Simulation summary

Calculations on triclinic BaRu$_2$O$_5$ [No. 2] with DFT-r2SCAN yield a magnetic moment of 0.00 Bohr magnetons per atom.

With DFT-r2SCAN, we obtain for tetragonal NaLiNiH$_4$ [No. 107] a magnetic moment of 0.00 Bohr magnetons per atom.

Calculations on inverse perovskite Ti$_3$InN with DFT-r2SCAN yield a magnetic moment of 0.00 Bohr magnetons per atom.

Calculations on KYZrO4 [Pmc21] with DFT-r2SCAN yield a magnetic moment of 0.00 Bohr magnetons per atom.

Calculations on orthorhombic Y$_3$NiZn [No. 69] with DFT-r2SCAN yield a magnetic moment of 0.00 Bohr magnetons per atom.

With DFT-r2SCAN, we obtain for CrRh2Ir [Ama2] a magnetic moment of 0.00 Bohr magnetons per atom.

Calculations on ScPd5Te [P4/mmm] with DFT-r2SCAN yield a magnetic moment of 0.00 Bohr magnetons per atom.

Calculations on orthorhombic Fe$_2$PdS$_4$ [No. 65] with r2SCAN+rVV10 yield a magnetic moment of 0.28 Bohr magnetons per atom.

With DFT-PBEsol, we obtain for Pt2CoSi [Fmmm] a magnetic moment of 0.25 Bohr magnetons per atom.

With DFT-r2SCAN, we obtain for orthorhombic Ac$_2$CuO$_4$ [No. 57] a magnetic moment of 0.00 Bohr magnetons per atom.

Calculations on monoclinic ScHf$_3$Mn$_8$ [No. 8] with DFT-r2SCAN yield a magnetic moment of 0.39 Bohr magnetons per atom.

Calculations on CrRu5Si4 [P4/mmm] with DFT-r2SCAN (remark: not the ground state) yield a magnetic moment of 0.25 Bohr magnetons per atom.